{"formula": "Ca2MgZn intermetallic", "sg": "P4/mmm", "xc": "r2SCAN meta-GGA", "imaginary part of the dielectric constant due to interband transitions at 3 eV": 5.1, "imaginary part of the dielectric constant due to interband transitions at 5 eV": 2.0}
{"formula": "Mn4CN", "sg": "P-6m2", "case": "double counting: fixed, bands: pbesol, kelvin: 600", "xc": "PBEsol+DMFT at 600 K with a fixed double counting", "smaller of the magnetic-ion shares of the valence and conduction band edge states in DMFT, taken as 0 when no gap exists or a wide band sets it [%]": 0.00, "DMFT lasting moment m averaged over the Mn sites [Bohr magnetons]": 2.49}
{"formula": "LuZnPO", "sg": "R-3m", "xc": "r²SCAN + SOC", "spin splitting ΔE_VB [meV]": 0.00, "coefficient α of the SOC-induced valence-band spin splitting [eV Å]": 0.00, "conduction-electron spin splitting [meV]": 0.00, "conduction-band spin-splitting constant α [eV Å]": 0.00}
{"formula": "Mg2ScO2(BO3)", "sg": "Pbam", "xc": "r2SCAN meta-GGA", "static ε_r": 10.7}
{"formula": "hafnium niobium nitride (Hf3Nb2N5)", "sg": "C2/m", "xc": "PET-OMAD-S (machine-learned potential)", "bulk modulus K [GPa]": 253}
{"formula": "Dy2O2(SO4)", "sg": "C2/c", "xc": "r2SCAN meta-GGA", "volume per atom [Å^3/atom]": 11.7}
{"formula": "Ba3Si2As4", "sg": "C2/c", "xc": "r²SCAN and r²SCAN+rVV10", "high-frequency relative permittivity": 8.65, "ε_ionic": 9.41, "RI": 2.94, "birefringence Δn": 0.149, "below-gap reflectance": 0.243, "electronic polarisability [Å³ per formula unit]": 46.6}
{"formula": "PtCu7 intermetallic", "sg": "Fm-3m", "xc": "r2SCAN meta-GGA", "modulus of rigidity [GPa]": 66.6, "Young's modulus E [GPa]": 178, "Poisson coefficient": 0.33, "D_calc [g/cm³]": 11, "incompressibility K [GPa]": 178, "elastic anisotropy index Aᵁ": 1.4}
{"formula": "hafnium sulfide (HfS2)", "sg": "P63/mmc", "case": "hafnium-site aluminum", "xc": "r²SCAN+rVV10 with HSE06 band edges", "PL FWHM (300 K, electron capture, initial charge 0) [eV]": 0.48}
{"formula": "(NH4)3CsSn4Cl12", "sg": "I23", "xc": "r²SCAN+rVV10", "net spin moment [μB per atom]": 0.00}
{"formula": "Ge", "case": "substitutional carbon next to substitutional aluminum", "xc": "HSE06 hybrid DFT", "E_bind for Fermi energy at the valence band edge (positive if bound) [eV]": 0.64, "E_bind for Fermi energy at mid-gap (positive if bound) [eV]": 0.64, "E_bind for Fermi energy at the conduction band edge (positive if bound) [eV]": 0.64, "E_bind for neutral defects (positive if bound) [eV]": 0.64}
{"formula": "TaRhPt2 intermetallic", "sg": "Amm2", "xc": "r2SCAN meta-GGA", "CIELAB lightness L*": 80, "CIELAB a*": 0.00, "CIE 1976 b* coordinate": 0.00, "chroma C*": 1}
{"formula": "MnSnSe4", "sg": "P2/m", "case": "at 300 K", "xc": "r²SCAN+rVV10", "median v_g (heat carriers, highest-κ direction) [km/s]": 2.0, "median lifetime of the phonons responsible for heat conduction along the easiest heat-flow direction [ps]": 20}
{"formula": "low-temperature monoclinic BaBiO3", "sg": "P21/c", "xc": "r2SCAN meta-GGA", "average vibrational frequency of the barium atoms [cm⁻¹]": 91, "average vibrational frequency of the bismuth atoms [cm⁻¹]": 134, "average vibrational frequency of the oxygen atoms [cm⁻¹]": 298}
{"formula": "cadmium tin telluride (CdSn4Te5)", "sg": "I4", "case": "(1 1 0) surface plane, d_slab = 13.9 Å", "xc": "TASK", "valence band maximum below the vacuum level [eV]": 4.27}
{"formula": "ruthenium osmium oxide (RuOs2O6)", "sg": "P42/mnm", "case": "double counting: fixed, bands: pbesol, kelvin: 600", "xc": "PBEsol+DMFT at 600 K with a fixed double counting", "smaller of the magnetic-ion shares of the valence and conduction band edge states in DMFT, taken as 0 when no gap exists or a wide band sets it [%]": 0.00}
{"formula": "ZrNbW intermetallic", "sg": "Imma", "xc": "r2SCAN meta-GGA", "worst-axis ρ_0λ [×10⁻¹⁶ Ω m²]": 11.5}
{"formula": "palladium nickel silicide (PdNi2Si2)", "sg": "I4/mmm", "case": "P = 6 GPa", "xc": "r2SCAN meta-GGA", "volume per atom [Å^3/atom]": 12.5}
{"formula": "calcium magnesium fluoride (CaMgF4)", "sg": "Cmc21", "xc": "r²SCAN+rVV10", "net spin moment [μB per atom]": 0.00}
{"formula": "potassium iron bromide (K6FeBr8)", "sg": "I4/mmm", "xc": "r²SCAN+U+rVV10", "paramagnetic Curie–Weiss temperature [K]": -0.97}
{"formula": "barium strontium calcium sulfide (Ba2SrCaS4)", "sg": "P2/m", "case": "+2.25% strain applied along the [100] axis", "xc": "sX-LDA", "volume per atom [Å^3/atom]": 28.0}
{"formula": "AuMgBi", "sg": "P3m1", "xc": "r2SCAN meta-GGA", "near-Fermi-level density of states (DOS, window half-width ≈ 0.2 eV) [states/eV per atom]": 0.354, "average band velocity magnitude at E_F [10⁵ m/s]": 8.981}
{"formula": "K3AsSe3", "sg": "P213", "xc": "r²SCAN+rVV10", "bulk modulus divided by modulus of rigidity": 1.89, "speed of longitudinal sound waves [km/s]": 3.00, "transverse sound velocity [km/s]": 1.67, "average sound velocity [km/s]": 1.86, "Debye temperature T_D [K]": 175, "κ_ph,min [W m-1 K-1]": 0.35}
{"formula": "Zn4Te3Se", "sg": "P-43m", "xc": "r2SCAN meta-GGA", "rate of change of band-gap energy with temperature at room temperature [meV/K]": -0.38, "zero-point renormalization of the band gap [meV]": -56, "E_g(300 K) − E_g(static lattice) [meV]": -140, "band gap shift ΔE_g at room temperature relative to 0 K [meV]": -84, "mean optical dielectric constant": 7.50}
{"formula": "calcium magnesium phosphide (CaMg2P2)", "sg": "P-3m1", "case": "(10-11) surface plane", "xc": "r2SCAN meta-GGA", "surface energy per unit area [J m⁻²]": 0.67}
{"formula": "AgAsO3", "sg": "R-3", "xc": "r2SCAN meta-GGA", "Frohlich constant for electrons": 1.32, "binding energy of the electron polaron [meV]": 68, "conduction-band polaron mass [m_0]": 0.36, "hole Fröhlich coupling constant": 4.36, "h⁺ polaron binding energy [meV]": 235, "mean energy of the longitudinal polar phonons [meV]": 50}
{"formula": "Bi2Hg3S2Cl8", "sg": "C2/m", "case": "for T = 300 K", "xc": "r²SCAN+rVV10", "third- to second-order force ratio F_3/F_2 in percent at classical thermal displacements": 21, "percentage share of four-phonon interactions in the scattering of heat-conducting phonons": 16, "100 × κ_C/(κ_P + κ_C)": 25}
{"formula": "C4H9NO2", "sg": "C2/c", "xc": "r²SCAN+rVV10", "enthalpy of formation [eV atom⁻¹]": -0.47}
{"formula": "manganese titanium vanadium selenide (MnTiVSe4)", "sg": "Cm", "xc": "r2SCAN meta-GGA", "modulus of rigidity [GPa]": 36.5, "Young's modulus E [GPa]": 91.2, "Poisson coefficient": 0.25, "D_calc [g/cm³]": 5.47, "incompressibility K [GPa]": 60.1, "elastic anisotropy index Aᵁ": 0.23}
{"formula": "LaVON", "sg": "P4/nmm", "xc": "r2SCAN meta-GGA", "R(450 nm) [%]": 30, "R(550 nm) [%]": 37, "R(633 nm) [%]": 48, "R(650 nm) [%]": 49}
{"formula": "mercury cadmium sulfide (HgCd2S3)", "sg": "Imm2", "xc": "PBEsol, with HSE06's band energies", "acoustic phonon contribution to electron resistivity (to the nearest 5%) [%]": 0.00, "electron momentum relaxation time [fs]": 52, "best-axis electron mobility from a full-matrix-element calculation [cm2/V·s]": 640, "magnitude of the thermoelectric power α for electron doping of 10¹⁸ cm⁻³ within that model [μV K⁻¹]": 210, "HSE06 electron DOS effective mass [m_0]": 0.14, "electron weighted mobility μ_w (mobility × DOS mass^(3/2)) [cm2/V·s]": 31}
{"formula": "magnesium platinum silicide (MgPt2Si2)", "sg": "C2/m", "case": "(0 1 0) surface plane, d_slab = 6.8 Å", "xc": "r²SCAN+SOC", "near-Fermi-level density of states (DOS, window half-width ≈ 0.2 eV) [states/eV per atom]": 0.452}